Calculated properties

Within DFT (PBEsol), GaAuY in P6_3/mmc, no. 194 is found to have a volume of the conventional unit cell (Z = 2) of 121.0 Å³.
Within r2SCAN+U+rVV10, Cu2LiAsO4 in I-42m, no. 121 is found to have a volume of the conventional unit cell of 180.8 Å³ and a number of formula units Z of 2.
Within DFT (r2SCAN), MgGeSe3 in C2/m, no. 12 is found to have a volume of the conventional unit cell of 490.8 Å³ and a number of atoms in the cell of 20.
Within r2SCAN+D3(BJ)-ATM, Zr2La2O7 in C2/m, no. 12 is found to have a volume of the conventional unit cell of 397.9 Å³ and a number of formula units Z of 2.